* SrW2O6 in Pbcn, orthorhombic: r2SCAN+U (remark: the magnetic order is undecided) largest atomic moment 0.38 μB, magnetisation 0.20 T, lead of parallel spins over the best other order 0.0 meV per magnetic atom
* MnVSiO4 in Imma, orthorhombic: r2SCAN+U largest atomic moment 4.17 μB, magnetisation 0.00 T, lead of parallel spins over the best other order -210 meV per magnetic atom
* Mn2VS4 in Cm, monoclinic: r2SCAN+rVV10 (remark: the magnetic order is undecided) largest atomic moment 3.97 μB, magnetisation 0.00 T, size of the spin polarisation at Fermi level 0.00 %
* Cr2NbO6 in P42/mnm, tetragonal: DFT (r2SCAN) largest atomic moment 2.09 μB, magnetisation 0.63 T, size of the spin polarisation at Fermi level 100 %, lead of parallel spins over the best other order 32 meV per magnetic atom
* ZrV2O5 in C2/c, monoclinic: r2SCAN+U largest atomic moment 1.47 μB, magnetisation 0.00 T, lead of parallel spins over the best other order -1 meV per magnetic atom
* BaTi5GaN2 in P-1, triclinic: DFT (r2SCAN) (remark: the magnetic order is undecided) largest atomic moment 0.51 μB, magnetisation 0.00 T, size of the spin polarisation at Fermi level 0.00 %, lead of parallel spins over the best other order -2 meV per magnetic atom
* Cr5C2Se in Cmmm, orthorhombic: DFT (r2SCAN) (remark: the magnetic order is undecided) largest atomic moment 3.52 μB, magnetisation 0.31 T, size of the spin polarisation at Fermi level 34 %
* CrWO4 in Cmmm, orthorhombic: DFT (r2SCAN) largest atomic moment 2.36 μB, magnetisation 0.00 T, lead of parallel spins over the best other order -40 meV per magnetic atom